First-principles data

orthorhombic Au2Ba6Ir [Pnnm, #58] by r2SCAN meta-GGA -> DOS at the Fermi level (SOC included) 0.57 per eV per atom